DFT results

formula, space group, method, result
HgVO3, P21/c, r2SCAN+rVV10, atomic volume 14.1 Å3/atom
Ba2NbO3N, Imm2, DFT-r2SCAN, density 6.13 g/cm^3; E_compound − E_competing phases 20 meV/atom; cohesive energy per atom 6.04 eV/atom